DFT results

Mg2Ag9Al4 [P-3m1, trigonal] / r2SCAN meta-GGA / spectral position of the reflectivity minimum: 650 nm / reflectivity at the bottom of the spectral dip: 60 %
SrMgGa2 [Pnma, orthorhombic] / r2SCAN meta-GGA / spectral position of the reflectivity minimum: 690 nm / reflectivity at the bottom of the spectral dip: 47 %
LaHfTaIr2 [I-4m2, tetragonal] / r2SCAN meta-GGA / spectral position of the reflectivity minimum: 420 nm / reflectivity at the bottom of the spectral dip: 39 %
Ti6GaAl [P-6m2, hexagonal] / r2SCAN meta-GGA / spectral position of the reflectivity minimum: 410 nm / reflectivity at the bottom of the spectral dip: 52 %
SrRuGa4 [Pmma] / r2SCAN meta-GGA / spectral position of the reflectivity minimum: 670 nm / reflectivity at the bottom of the spectral dip: 47 %
Y2ZnB2 [Cmmm, orthorhombic] / r2SCAN meta-GGA / spectral position of the reflectivity minimum: 670 nm / reflectivity at the bottom of the spectral dip: 39 %
Ba2AgTe4 [P-4m2, tetragonal] / r²SCAN+rVV10 / spectral position of the reflectivity minimum: 540 nm / reflectivity at the bottom of the spectral dip: 11 %
Ag5AuSn2 [Pbam, orthorhombic] / r2SCAN meta-GGA / spectral position of the reflectivity minimum: 490 nm / reflectivity at the bottom of the spectral dip: 63 %